Computed values

Within PBE, CsTl4Cl5 (space group Cmmm) is found to have a unit cell volume of 685.6 Å³, a number of formula units Z of 2 and a volume per atom of 34.28 Å³.